Task: estimate the r²SCAN result for Ga3AsS2 (space group P3m1).
Answer: valence-band DOS effective mass 1.93 m_e, separation ΔE between the top valence band and the next lower band at the hole band edge 0.00 eV, closest approach in energy of the top valence band to the next lower band around the VBM 0.00 eV and average in-plane electron effective mass 0.19 m_e